compound, space group, case, theory, remark, result, experiment
BiMgI2, R-3m, no spin, rev-vdW-DF2, -, volumetric mass density 5.59 g/cc, -
W3MoS8, Cm, "atomically thin sheet, 2 ML", PBE+D3(BJ), -, cleaving energy 0.57 J m⁻², -
TaWS4, Cm, "atomically thin sheet, 3 ML", rev-vdW-DF2, -, cleaving energy 0.51 J m⁻², -
CaHg2Cl6, C2/m, -, r²SCAN+rVV10, -, total magnetic moment per atom 0.00 Bohr magnetons per atom, -
LiZr5Ga3, P63/mcm, -, DFT-r2SCAN, -, volume 19.4 Å3/atom, -
KCuMnF6, C2/c, -, DFT-PBEsol, -, total magnetic moment per atom 0.33 Bohr magnetons per atom, -
KCu4As2, R-3m, -, r²SCAN+rVV10, -, "ħω_p,max − ħω_p,min 4.54 eV", -
stannite copper cadmium tin selenide, -, -, r²SCAN+rVV10, -, total magnetic moment per atom 0.00 Bohr magnetons per atom, -
Hg2Ti5O12, P-4, -, DFT-PBE, -, volumetric mass density 1.54 g/cc; formation energy with respect to competing phases 70 meV atom⁻¹; cohesive energy E_c 5.79 eV per atom, -
Ca3PdO4, Cmmm, -, r²SCAN+rVV10, -, volume 13.4 Å3/atom, -
KLiTe, P4/nmm, at 1 GPa, DFT-PBEsol, -, computed electronic band gap 2.65 eV, -
DyMg5CuAg3, P4mm, -, "a learned potential, Reuss's bound at 300 K, on a structure that the potential relaxed and DFT didn't", -, MLFF Reuss bound on the bulk modulus at T = 300 K 52.6 GPa, -
SnSi3C4, P-43m, -, DFT-PBEsol, -, K_0 196 GPa, -
4H polytype of SiC containing 10^17.8 Al dopant atoms/cm³ after 1450 °C growth in a 10^−1 bar hydrogen ambient with anion share 1 followed by annealing at 1200 °C, -, -, HSE06 defect energies in mass action, "hydrogen from H2 or its compound with the anion, whichever gives it the lower chemical potential", log₁₀ of the free-hole density n_h in cm⁻³ 16.91; μ − μ_sat -0.904 eV, -
VNb2CN2, P-6m2, -, DFT-PBEsol, without LO-TO splitting, highest optical phonon frequency at Γ 695 cm^-1, -
2H-MoS2, P63/mmc, -, r²SCAN+rVV10, -, volumetric mass density 4.86 g/cc; formation energy with respect to competing phases 5 meV atom⁻¹; cohesive energy E_c 5.04 eV per atom, "density = 5.06 g/cm³ (molybdenite), cohesive energy = 5.13 eV per atom (heats of formation)"